Calculated properties

At the r2SCAN+rVV10 level, ZnIn<sub>2</sub>SnP<sub>4</sub> in I-42m, no. 121 shows a unit-cell volume (16 atoms) of 382.4 Å³.

At the HSE06 level, Cd<sub>3</sub>O<sub>2</sub>S in Cc, no. 9 shows a volume of the unit cell (24 atoms) of 452.2 Å³.

At the PET-OMAD-S (machine-learned potential) level, IrPdSi in F-43m, no. 216 shows a volume of the unit cell (Z = 4) of 175.8 Å³ and a volume per atom of 14.65 Å³.

At the r²SCAN level, SiSn in R3m, no. 160 shows a unit cell volume (hexagonal axes) of 1139 Å³ and a number of formula units Z of 21.

According to r²SCAN, CaAuAl in P-62m, no. 189 has a unit cell volume of 191.7 Å³ and a number of formula units Z of 3.

According to PBE, PtNiGe<sub>2</sub> in Pmn2<sub>1</sub>, no. 31 has a volume of the unit cell (8 atoms) of 125.1 Å³.

According to r²SCAN, LaCuSi in P-6m2, no. 187 has a conventional cell volume of 64.29 Å³ and a number of formula units Z of 1.

At the MEAM (force field) level, TiNi<sub>3</sub> in Pmmn, no. 59 shows a unit-cell volume (8 atoms) of 97.02 Å³.

At the r²SCAN level, CaRhGeSi<sub>2</sub> in I4mm, no. 107 shows a volume of the unit cell (10 atoms) of 178.2 Å³.

At the HSE06 level, Ca2CrP3 in P-1 shows a unit cell volume of 243.8 Å³ and a number of atoms in the cell of 12.

At the r2SCAN+U level, Cs<sub>2</sub>AgNiO<sub>4</sub> in Amm2, no. 38 shows a volume of the unit cell of 371.0 Å³ and a number of formula units Z of 2.

At the r²SCAN level, Fe<sub>4</sub>GeSi in P4/nmm, no. 129 shows a cell volume of 141.8 Å³ and a number of atoms in the cell of 12.

According to PET-OMat-S+D3(BJ) (machine-learned potential), MgSn<sub>2</sub>I<sub>6</sub> in P-31m, no. 162 has a unit cell volume of 342.6 Å³ and a number of formula units Z of 1.

According to r²SCAN, Mn<sub>2</sub>Ta<sub>2</sub>O<sub>9</sub> in P1, no. 1 has a cell volume of 142.7 Å³, a number of atoms in the cell of 13 and a volume per atom of 10.98 Å³.

According to optB86b-vdW, Au<sub>2</sub>CuIn in I4/mmm, no. 139 has a unit cell volume (Z = 2) of 136.6 Å³.

At the PET-OMat-S (machine-learned potential) level, AgSiP in R3m, no. 160 shows a unit cell volume (hexagonal axes) of 188.7 Å³ and a number of atoms in the cell of 9.

According to r²SCAN, MoSi<sub>12</sub>As<sub>6</sub> in R-3, no. 148 has a conventional cell volume (hexagonal axes, Z = 3) of 1252 Å³.

According to r2SCAN+D3(BJ), 3R-tantalum diselenide has a cell volume (hexagonal axes) of 198.7 Å³ and a number of atoms in the cell of 9.

At the MACE-MPA-0 (machine-learned potential) level, WO3 in Cmcm shows a cell volume of 231.6 Å³ and a number of formula units Z of 4.

According to optB88-vdW, scheelite-type strontium molybdate has a unit cell volume of 353.8 Å³ and a number of atoms in the cell of 24.

At the MS-B86bl level, Mn<sub>5</sub>Fe<sub>3</sub>N<sub>2</sub> in I4/mmm, no. 139 shows a unit cell volume of 234.3 Å³ and a number of atoms in the cell of 20.

At the HISS level, Rh<sub>2</sub>Ga<sub>2</sub>Sn in P-3m1, no. 164 shows a unit-cell volume (5 atoms) of 82.80 Å³.

At the PBEsol level, HfZr<sub>3</sub>Se<sub>8</sub> in Cmmm, no. 65 shows a volume of the unit cell of 539.6 Å³ and a number of formula units Z of 2.

At the r2SCAN+rVV10 level, Hf<sub>2</sub>P<sub>3</sub>S in P4/nmm, no. 129 shows a cell volume V (12 atoms) of 196.7 Å³.

According to r²SCAN, In<sub>2</sub>PAs in P-4m2, no. 115 has a cell volume of 108.3 Å³ and a number of atoms in the cell of 4.

According to r2SCAN+rVV10, RbNa<sub>2</sub>CuS<sub>2</sub> in I4/mmm, no. 139 has a volume of the unit cell (Z = 2) of 317.5 Å³ and a volume per atom of 26.46 Å³.

According to PBEsol, LaAuCu<sub>2</sub> in R3m, no. 160 has a cell volume V (hexagonal axes) of 237.1 Å³ and a number of formula units Z of 3.

According to OFR2, IrZn<sub>2</sub>Ge in P6<sub>3</sub>/mmc, no. 194 has a unit cell volume (Z = 2) of 122.5 Å³.

At the HSE06 level, Be<sub>3</sub>ZnS<sub>3</sub>Se in P3m1, no. 156 shows a unit cell volume of 131.0 Å³ and a number of atoms in the cell of 8.

At the MACE-MPA-0 (machine-learned potential) level, SrCa<sub>3</sub>MgZn<sub>3</sub> in Fmmm, no. 69 shows a volume of the unit cell (64 atoms) of 1779 Å³.

At the PBEsol level, PrPd2In in Fm-3m shows a volume of the unit cell of 313.4 Å³ and a number of formula units Z of 4.

At the PBEsol level, NiAl<sub>4</sub>Pb in P4/mmm, no. 123 shows a unit cell volume (6 atoms) of 114.6 Å³.